Computed values

Crystal, Space group, Theory, Density [g/cm³]
tetragonal TiTa2Mo, P4/mmm, r²SCAN, 12.2